First-principles data

Compound	Symmetry	Case	Functional	Result
Rb₄KNaBi₂	P-6m2	-	r²SCAN+rVV10	n-type DOS effective mass 0.10 m_0; effective density of states in the conduction band at 300 K 8.5e+17 cm⁻³; energy separation to the next conduction band 1.84 eV; mh 2.7 m_0; mh* (DOS) 7.4 m_0; effective density of states in the valence band at 300 K 5.1e+20 cm⁻³
SrPt₄As₆	R-3	temperature: 600, bands: hse06, carriers: electrons, doping: 19	r²SCAN's bands fitted to HSE06's (with spin-orbit coupling)	HSE06+SOC band gap of the bands used 0.88 eV
MgRu₂Sn₂	P4/mbm	Mg_Ru×, 30-atom cell, μi = μi(pure element)	DFT (PBEsol)	ΔEf 0.9 eV
iridium ditelluride (IrTe₂)	C2/m	-	DFT (r2SCAN)	transition temperature Tc calculated with μ* set to 0.10 0.00 K; transition temperature Tc calculated with μ* set to 0.16 0.00 K